First-principles data

Task: estimate the HSE06, on the structure from r2SCANh, of the electrons alone, at long wavelengths result for BaMo3O10 [P21/c].
Answer: refractive index n (HSE06) 2.021 and birefringence Δn calculated with HSE06 0.215